With HSE06 hybrid DFT, we obtain for SrCeGd11Cu3O24 [#2] a unit cell volume (Z = 1) of 558.0 Å³. With SCAN+rVV10, we obtain for YCuIn [#194] a volume of the conventional unit cell of 126.6 Å³, a number of formula units Z of 2 and a volume per atom of 21.11 Å³. With GGA-PBEsol, we obtain for chalcopyrite AuInSe2 a volume of the unit cell (16 atoms) of 433.8 Å³. With r2SCAN+rVV10, we obtain for AgTaF8 [#65] a conventional cell volume (Z = 2) of 260.6 Å³ and a volume per atom of 13.03 Å³. Calculations on Y3Cu2Al [#123] with WC yield a cell volume V (Z = 1) of 125.6 Å³. With r2SCAN meta-GGA, we obtain for TaNbN2 [#187] a unit cell volume (12 atoms) of 129.0 Å³. With GGA-PBEsol, we obtain for gallium orthotantalate (GaTaO4) [#30] a unit cell volume (Z = 2) of 128.0 Å³. Calculations on NdOsO4 [#33] with r2SCAN meta-GGA yield a cell volume of 619.7 Å³ and a number of atoms in the cell of 48. Calculations on Zr4Pt4PbGeSn2 [Cm] with PET-OMAD-S (machine-learned potential) yield a volume of the conventional unit cell of 501.4 Å³, a number of atoms in the cell of 24 and a volume per atom of 20.89 Å³. Calculations on NaMoOF2 [#74] with r2SCAN meta-GGA yield a cell volume (Z = 4) of 256.6 Å³ and a volume per atom of 12.83 Å³. With GGA-PBE, we obtain for ScFeCo2 [#166] a volume of the conventional unit cell (hexagonal axes) of 487.8 Å³ and a number of formula units Z of 9. With r2SCAN meta-GGA, we obtain for Pt3PdCo2Si6 [#25] a cell volume of 159.6 Å³ and a number of formula units Z of 1. Calculations on YScGa6Al4N12 [#5] with MACE-MPA-0 (machine-learned potential) yield a conventional cell volume (Z = 2) of 576.3 Å³ and a volume per atom of 12.01 Å³. Calculations on zinc monoselenide (ZnSe) with HSE06 hybrid DFT yield a unit cell volume (8 atoms) of 185.4 Å³. With r2SCAN+rVV10, we obtain for potassium hexaiodotellurate(IV) (K2TeI6) [#128] a volume of the conventional unit cell of 743.6 Å³, a number of atoms in the cell of 18 and a volume per atom of 41.31 Å³. Calculations on HfRh [Pmma] with HSEsol yield a unit cell volume of 202.4 Å³, a number of atoms in the cell of 12 and a volume per atom of 16.87 Å³. With r2SCAN meta-GGA, we obtain for Sc2InB2N5 [#71] a unit cell volume (20 atoms) of 200.8 Å³ and a volume per atom of 10.04 Å³. Calculations on GaAl14Ge [#38] with r2SCAN meta-GGA yield a unit cell volume (Z = 2) of 516.5 Å³. With SevenNet-l3i5 (machine-learned potential), we obtain for TiIrO4 [#65] a unit cell volume (12 atoms) of 130.6 Å³. Calculations on cesium tetrahydridoborate (CsBH4) [#216] with HSE06 hybrid DFT yield a conventional cell volume (Z = 4) of 402.2 Å³. Calculations on TlCuTiTe3 [#11] with HSE06 hybrid DFT yield a volume of the conventional unit cell of 332.6 Å³, a number of atoms in the cell of 12 and a volume per atom of 27.71 Å³. With r2SCAN meta-GGA, we obtain for Li2PdAg [#225] a unit-cell volume of 225.2 Å³ and a number of atoms in the cell of 16. With PET-OMat-S (machine-learned potential), we obtain for Re2Co4TlGa [R-3m] (remark: not the ground state) a unit cell volume (hexagonal axes, Z = 3) of 329.4 Å³ and a volume per atom of 13.72 Å³. With GGA-PBEsol, we obtain for SrCa2As2P [#38] a conventional cell volume (Z = 4) of 631.9 Å³.